First-principles data

LaCuSi3 (I4mm, tetragonal) by isotropic Eliashberg theory in PBEsol → superconducting critical temperature Tc from the isotropic Eliashberg equations 2.4 K
Hf2NbC2N (P3m1, trigonal), with the lattice vectors of Hf2ZrC2N by GGA-PBEsol → average DOS within approximately ±0.2 eV of the Fermi level 0.276 states/eV per atom, directionally averaged bare plasma frequency 4.537 eV, ab-plane unscreened plasma frequency 4.915 eV, c-axis Drude plasma frequency 3.669 eV, direction-averaged resistivity scaling figure of merit (ρ0λ) 14.79 10⁻¹⁶ Ω m², in-plane ρλ product 12.81 10⁻¹⁶ Ω m²